Computed values

According to r2SCAN, tetragonal DyScSb in P4/nmm has a ratio of the DOS at E$_F$ to the average DOS on the emptier side of 0.94 and an electronic density of states (DOS) averaged over the emptier side of 0.67 per eV per atom.